At the r²SCAN with HSE06 band edges level, beryllium replacing aluminum (BeAl) in cordierite (Al$_{4}$Mg$_{2}$Si$_{5}$O$_{18}$) (Wyckoff position 8k (0.25, 0.25, 0.25)) (remark: further charges may be stable) shows a number of unpaired electrons in the 0 charge state of 1 and a number of unpaired electrons in the -1 charge state of 0.00.
According to r²SCAN+rVV10 shifted to the HSE06 gap, the rubidium zinc bismuth hydride Rb$_{2}$ZnBiH (P2$_{1}$/m) has an index of refraction for 589 nm light polarized perpendicular to the bc-plane of 2.81, an index of refraction for c-polarized light (589 nm) of 2.92 and an index of refraction for b-polarized light (589 nm) of 4.16.
According to r²SCAN+U+rVV10, Suzuki-phase MnNa$_{6}$Br$_{8}$ has a mean-field estimate of the ordering temperature of 1.0 K, a paramagnetic Curie–Weiss temperature of -3.1 K and a spin wave (SW) bandwidth W$_{SW}$ of 0.21 meV.
According to DFT (r2SCAN), intermetallic Co$_{2}$Ga$_{2}$Sn (P$\bar{3}$m1) (remark: The state that began with all its spins parallel has lost its moments, and lies 4.9 meV per spin above this order in r2SCAN, which is far less than parallel spins do in the model. So its spins don't follow the model, and none of these values can be relied on) has an avg. spin mag. moment per Co (own + induced) of 0.56 Bohr magnetons.
According to hybrid DFT (HSE06), the francium silver aluminum fluoride Fr$_{2}$AgAlF$_{6}$ (Fm$\bar{3}$m) has a theoretical electronic band gap of 5.5 eV.
According to DFT (r2SCAN), WNiIr2 (Pmmm) has a main component V$_{zz}$ of the EFG tensor at W of 12.0 ×10²¹ V/m², an EFG asymmetry (W) of 0.89, a main component V$_{zz}$ of the EFG tensor at Ni of -3.34 ×10²¹ V/m², an EFG asymmetry (Ni) of 0.79, a modulus of the nickel nuclear quadrupole coupling e²Qq/h of 13.1 MHz and a Ni NQR frequency ν$_{NQR}$ (highest line) of 7.20 MHz.
According to DFT (PBEsol), strontium triarsenide (C2/m) (same cell size and shape as SrP$_{3}$) has a lowest q = 0 optical phonon frequency ν$_{opt}$ (minus sign if imaginary) of 50.33 1/cm.
According to DFT (PBEsol), ordered Ba$_{0.5}$Sr$_{0.5}$F$_{2}$ (P4/mmm) has a volume per atom of 18 Å³ per atom.